Simulation summary

Task: estimate the r2SCAN+rVV10 result for the C2/m As₂Te₃(001)/I4̄2d CuGaS₂(110) interface.
Answer: work of interfacial separation 0.26 J/m^2, shortest nearest-neighbor distance across the interface 2.44 Å and interface dipole barrier -0.57 eV

Task: estimate the r2SCAN+rVV10 result for the Fm3̄m Pt(110)/Fm3̄m Tl₂PtCl₆(110) interface (remark: this method failed a lab check: work of separation).
Answer: work of interfacial separation 0.843 J/m^2